Within GGA-PBEsol, VLaO<sub>3</sub> (C2/m) (remark: doubtful: it relaxed to a cell whose proportions differ from the given one's by over 8%) is found to have a conventional cell volume of 229.7 Å³ and a number of atoms in the cell of 20.